Simulation summary

Calculations on LiScSi₂O₆ clinopyroxene in C2/c with r2SCAN yield a hole mass (along c) of 3.0 m_e, a hole mass (along b) of 3.0 m_e and a hole mass (normal to the bc plane) of 19 m_e.